DFT results

Crystal; Space group; Functional; Formation energy from the elements [eV atom⁻¹]
PdIn3 intermetallic; No. 123; DFT-r2SCAN; -0.2